DFT results

According to r2SCAN meta-GGA, the lanthanum palladium arsenide La$_2$Pd$_6$As$_3$ in P$\bar{6}$2m, no. 189 has an energy above hull (E$_{hull}$) of 10 meV atom⁻¹, a cohesive energy (E$_{coh}$) of 4.65 eV atom⁻¹, a density of states at the Fermi level of 0.33 per eV per atom, a bare electronic specific heat coefficient γ of 8.6 mJ/(mol K²) and a crystal density of 8.91 g/cm^3.